First-principles data

formula & space group & theory & remark & result \\
\hline
ZrNiSb & P63mc & r2SCAN meta-GGA & - & unit cell volume 110.2 Å³; number of atoms in the cell 6 \\
TaFeMn$_2$O$_6$ & P1, triclinic & r2SCAN meta-GGA & - & unit cell volume 221.6 Å³; number of formula units Z 2 \\
IrRhZnSi & F-43m & PET-MAD-S 1.6 (machine-learned potential) & - & volume of the unit cell (16 atoms) 206.9 Å³ \\
PbS & R3m, rhombohedral & r2SCAN meta-GGA & - & unit-cell volume (hexagonal axes, 54 atoms) 3125 Å³; volume per atom 57.87 Å³ \\
Bi$_2$ScLi$_3$ & C2/m, monoclinic & PET-MAD-S 1.6 (machine-learned potential) & - & cell volume V (Z = 2) 251.9 Å³; volume per atom 20.99 Å³ \\
CsKCd2As2 & P4mm & PET-OMAD-S (machine-learned potential) & - & unit-cell volume 175.0 Å³; number of formula units Z 1 \\
In$_2$Pd & Fm$\bar{3}$m, cubic & MACE-MPA-0 (machine-learned potential) & - & conventional cell volume (12 atoms) 271.6 Å³ \\
Zn$_3$TaZr$_4$ & P4/mmm, tetragonal & r2SCAN meta-GGA & - & unit-cell volume (8 atoms) 152.2 Å³ \\
Li3In & Fm-3m & PET-OMat-S (machine-learned potential) & - & unit cell volume (16 atoms) 291.9 Å³ \\
orthorhombic VBiO$_4$ & - & r2SCAN+D3(BJ) & - & unit cell volume 314.9 Å³; number of atoms in the cell 24 \\
Sc2SbS & R-3m & GGA-PBEsol & - & unit cell volume (hexagonal axes, Z = 3) 245.3 Å³ \\
Nd$_3$SiN & Pm$\bar{3}$m, cubic & LDA+U & - & unit-cell volume 110.1 Å³; number of formula units Z 1 \\
Rh$_4$HfSc$_5$ & P4/mmm, tetragonal & r2SCAN meta-GGA & - & cell volume 178.5 Å³; number of formula units Z 1 \\
Ti$_2$Sb$_3$S$_4$ & P$\bar{1}$, triclinic & r2SCAN+D3 & - & unit cell volume 852.5 Å³; number of formula units Z 4 \\
AlNaI$_4$ & I$\bar{4}$, tetragonal & r2SCAN meta-GGA & - & unit cell volume 568.9 Å³; number of atoms in the cell 12 \\
Ta$_4$AlTe$_6$Se$_2$ & Imm2, orthorhombic & r2SCAN+rVV10 & - & conventional cell volume (26 atoms) 670.8 Å³ \\
NbLiSe$_3$ & R$\bar{3}$c, rhombohedral & PET-MAD-S 1.6 (machine-learned potential) & - & volume of the conventional unit cell (hexagonal axes) 677.6 Å³; number of atoms in the cell 30 \\
Ti2TaZrN4 & I4/mmm & HISS+SOC & - & conventional cell volume (16 atoms) 163.8 Å³ \\
Ru2NiAl3 & P4/mmm & GGA-PBEsol & - & unit-cell volume (6 atoms) 76.50 Å³; volume per atom 12.75 Å³ \\
RhIr$_3$ & Pm$\bar{3}$m, cubic & HSE06 hybrid DFT & - & unit-cell volume 55.39 Å³; number of formula units Z 1 \\
Ga$_2$Rb$_2$As$_2$O & C2/m, monoclinic & GGA-PBEsol & - & volume of the conventional unit cell 336.0 Å³; number of atoms in the cell 14; volume per atom 24.00 Å³ \\
RbLaS2 & R-3m & r2SCAN meta-GGA & - & conventional cell volume (hexagonal axes) 370.1 Å³; number of formula units Z 3; volume per atom 30.85 Å³ \\
In$_7$Ag$_{24}$Si & Pm$\bar{3}$m, cubic & r2SCAN meta-GGA & - & unit cell volume (32 atoms) 581.1 Å³ \\
Pb$_3$ZnPt$_4$Y$_2$ & P$\bar{4}$m2, tetragonal & r2SCAN meta-GGA & - & volume of the unit cell (Z = 1) 217.2 Å³ \\
Be$_2$HfH$_2$ & P6/mmm, hexagonal & rev-vdW-DF2 & - & unit cell volume (5 atoms) 40.15 Å³ \\
Pd$_2$CaSb & R$\bar{3}$m, rhombohedral & r2SCAN meta-GGA & - & cell volume V (hexagonal axes, Z = 3) 259.9 Å³ \\
Sn$_4$Pt$_2$Ni & R$\bar{3}$m, rhombohedral & r2SCAN meta-GGA & - & cell volume V (hexagonal axes, 21 atoms) 426.7 Å³ \\
Pd$_6$Si$_2$Ge & P3, trigonal & GGA-PBEsol & - & volume of the conventional unit cell (18 atoms) 255.4 Å³; volume per atom 14.19 Å³ \\
Sc$_2$Se$_3$ & R$\bar{3}$, rhombohedral & r2SCAN meta-GGA & - & cell volume (hexagonal axes) 742.6 Å³; number of atoms in the cell 30; volume per atom 24.75 Å³ \\
ZrTiC & C2/m & r2SCAN meta-GGA & - & conventional cell volume 183.0 Å³; number of atoms in the cell 12; volume per atom 15.25 Å³ \\
IrBa$_3$O$_5$ & C2/c, monoclinic & r2SCAN meta-GGA & - & unit cell volume 1826 Å³; number of atoms in the cell 108; volume per atom 16.91 Å³ \\
TiCu$_2$Co & P4mm, tetragonal & EAM (force field) & doubtful: it relaxed to a cell whose proportions differ from the given one's by over 8% & cell volume (4 atoms) 52.85 Å³ \\